DFT (r2SCAN) predicts that YZnSi (space group P-6m2) has a ΔE_f of -0.72 eV atom⁻¹.